Computed values

tetragonal RhAg₈ in I4/mmm, tetragonal was studied in MACE-MPA-0 (machine-learned potential), where its conventional cell volume equals 314.9 Å³ and its number of formula units Z equals 2.